Calculated properties

Compound  Space group  System  Functional  Energy of cleavage [J m⁻²]
Zr2TiSe6  C2/m  sheet, 1 layer  r2SCAN+D3(BJ)  0.36
Hf3S5Se  R3  sheet, 3 layers  PBE+D3(BJ)  0.42